DFT results

Formula & Symmetry & Functional & Remark & Total magnetic moment per formula unit [μB] \\
\hline
Ba2CuMn2F14 & C2/c & r²SCAN+U & the magnetic order is undecided & 5.00 \\